Simulation summary

With r2SCAN+rVV10, we obtain for tetragonal Ag2ZnSnTe4 (space group #82) (300 K) a median free path ℓ of the phonons that carry heat of 69 nm, a median heat-carrier speed of 1.5 km/s and a median lifetime of the phonons responsible for heat conduction of 51 ps.
Calculations on interstitial Al in ZnAl2S4 (space group Fd-3m) with HSE06 yield an acceptor ionization energy (0/−1) of 3.06 eV and a charge-state transition level (0/−1) under the CBM of 0.37 eV.
Calculations on monoclinic Sc6GeTe3S2 (space group #12) with r2SCAN yield a plasma frequency ωp of 3.27 eV, a root-mean-square Fermi velocity of 4.29 ×10⁵ m/s, a resistivity–mean free path product (ρλ) of 20.3 ×10⁻¹⁶ Ω m², a minimum plasma frequency of 2.04 eV, a highest plasma frequency ωp in any direction of 3.76 eV and a resistivity–mean free path product along the best axis of 15.4 ×10⁻¹⁶ Ω m².
Calculations on P-3m1 La2O2S(01-11) on R-3m RbDyS2(10-11) with r2SCAN+rVV10 yield an ideal work of separation of 0.93 J/m2, a smallest cross-interface atomic separation of 2.24 Å and an interface dipole barrier of 0.48 eV.
With r2SCAN, we obtain for NiPdPt4 (space group P4/mmm) an average Bader volume per Ni atom of 9.6 Å^3, an average Bader volume per Pd atom of 13.9 Å^3 and an average Bader volume per Pt atom of 15.9 Å^3.
Calculations on I4/mmm In(101) on P63mc MgTe(10-10) with r2SCAN+rVV10 (remark: this method failed a lab check: work of separation) yield an ideal work of separation of 0.468 J/m2.
Calculations on hexagonal Dy3AgGeS7 (space group #173) with r2SCAN yield a mean atomic volume of 21 Å^3/atom.
With r2SCAN+rVV10, we obtain for LaSnSb (space group Cmcm) an electric field gradient Vzz at Sb of 36.4 ×10²¹ V/m², an EFG asymmetry parameter η at the Sb site of 0.85, a size of the Sb NMR quadrupolar coupling CQ of 478 MHz and a highest ν_NQR(Sb) of 130 MHz.
Calculations on tetragonal Ba2CoAuN (space group #123) ((001) biaxial strain, ε = +1%) with vdW-DF-cx yield a density of electronic states g(E) within roughly 0.2 eV on either side of the Fermi level of 0.488 states/eV per atom.
With MACE-MPA-0 (machine-learned potential), we obtain for monoclinic MgVF5 (space group #15) a mean atomic volume of 13 Å^3/atom.
With r2SCAN+rVV10, we obtain for a dilute solid solution of copper in cubic antiperovskite Ba3SnO (remark: it replaces Sn; with a chemical potential of -2.71 eV for the replaced atom) a solution energy relative to the elemental solute of 0.83 eV.
With r2SCAN with HSE06 band edges, we obtain for N_i in wurtzite AlN a charge-state transition level (+3/+2) under the CBM of 5.56 eV, a charge-state transition level (+2/+1) referenced to the VBM of 0.55 eV, a charge-state transition level (+2/+1) under the CBM of 5.05 eV, a charge-state transition level (+1/0) referenced to the VBM of 2.35 eV and a donor ionization energy (+1/0) of 3.25 eV.
Calculations on CuGaS2(110) (I-42d) with a La2TiO5(001) (Pnma) overlayer with r2SCAN+rVV10 yield an ideal work of separation of 1.19 J/m2, a smallest cross-interface atomic separation of 1.83 Å and an interface dipole barrier of -2.47 eV.
Calculations on electrons in KNdTe2 (space group R-3m) with HSE06 yield a Seebeck coefficient S at T = 900 K and doping concentration 1e+18 cm⁻³ of -670 uV/K, a Seebeck coefficient S at T = 900 K and doping concentration 1e+19 cm⁻³ of -472 uV/K, a Seebeck coefficient S at T = 900 K and doping concentration 1e+20 cm⁻³ of -278 uV/K and a Seebeck coefficient S at T = 900 K and doping concentration 1e+21 cm⁻³ of -112 uV/K.
With r2SCAN, we obtain for orthorhombic LaCu3 (space group #59) a maximum ρλ over the transport axes of 31.4 ×10⁻¹⁶ Ω m².
With GW (G0W0 from r2SCAN), we obtain for monoclinic C10H6B2F4N4 (space group #12) (pressurized to 2 GPa) a theoretical VBM–CBM gap of 6.4 eV.
With r2SCAN+rVV10 shifted to the HSE06 gap, we obtain for C12H14O4S (space group P21) a 589 nm refractive index along an indicatrix axis inclined at 28° to a of 1.67, a b-axis refractive index at 589 nm of 1.69 and an index of refraction at 589 nm for light polarized 31° from the c-axis of 1.83.
With r2SCAN, we obtain for hexagonal Hf3Pd2In3 (space group #189) a distance between the nearest hafnium and palladium atoms of 2.80 Å and a distance between the nearest palladium and indium atoms of 2.92 Å.
Calculations on ThRhSiH (space group P4/nmm) with r2SCAN yield an average net Bader charge per Th atom of 1.88 e, an average net Bader charge per Rh atom of -1.02 e, an average net Bader charge per Si atom of -0.15 e and an average net Bader charge per H atom of -0.71 e.
Calculations on orthorhombic ZrMo3B2C2 (space group #38) with r2SCAN yield a plasma frequency ωp of 4.37 eV, a root-mean-square Fermi velocity of 5.04 ×10⁵ m/s, a resistivity–mean free path product (ρλ) of 13.8 ×10⁻¹⁶ Ω m², a minimum plasma frequency of 2.36 eV, a highest plasma frequency ωp in any direction of 5.10 eV and a resistivity–mean free path product along the best axis of 10.2 ×10⁻¹⁶ Ω m².
Calculations on TmCuSn (space group P63/mmc) with r2SCAN yield an ε″ (interband, 0.5 eV) of 12, an ε″ (interband, 0.75 eV) of 31, an ε″ (interband, 1 eV) of 49, an ε″ (interband, 1.25 eV) of 25, an ε″ (interband, 1.5 eV) of 22 and an ε″ (interband, 2 eV) of 16.
Calculations on GaAlPSb (space group I212121) with PBEsol yield a lowest ω_opt(Γ) (< 0 if imaginary) of 76.20 cm⁻¹.
With r2SCAN, we obtain for Ti2V2O9 (space group C2/c) an incompressibility of 155 GPa.
With optB88-vdW, we obtain for hexagonal MoPt3Pd3 (0001) (space group #176) (4.5 Å thick) (remark: doubtful: it includes the strain energy of another functional's geometry) a surface formation energy of 1.9 J/m2.
With r2SCAN, we obtain for hexagonal Ti4SiN2 (0001) (space group #194) a surface formation energy of 2.1 J/m2.
With r2SCAN with HSE06 band edges, we obtain for Al on Zr's site in Ba3Zr2O7 (space group I4/mmm) (remark: further charges may be stable) an acceptor ionization energy (0/−1) of 1.16 eV and a charge-state transition level (0/−1) under the CBM of 3.52 eV.
Calculations on neutral Vac_Co (site 3 of 3) in hexagonal TiWCo4 (space group #187) (36-atom cell, chemical potentials of the pure elements) with MACE-MPA-0 (machine-learned potential) yield an E_f of 1.7 eV.
With r2SCAN, we obtain for Rb3(AsF6)F (space group P4/mbm) a distance to the convex hull of 83 meV/atom, an atomization energy per atom of 3.67 eV per atom and a density of 3.93 g/cm3.
Calculations on orthorhombic BiAs3 (space group #25) with r2SCAN+rVV10 yield an ε″ (interband, 3 eV) of 20 and an ε″ (interband, 5 eV) of 7.5.
Calculations on cubic Rb2ReCl6 (space group #225) with LDA yield a largest local magnetic moment (spin contribution) of 1.673 μ_B.
In the lab, VO (Fm-3m) shows a density of 5.55 g/cm³ (298 K). With HSE06, we obtain for orthorhombic VO (space group #63) a theoretical minimum vertical gap between the valence and conduction bands of 3.27 eV, a density of 5.64 g/cm3 and a ΔE vs. competing phases of 16 meV/atom.
Calculations on tetragonal K2BaSbH (space group #123) with r2SCAN+rVV10 yield a mean atomic volume of 31 Å^3/atom.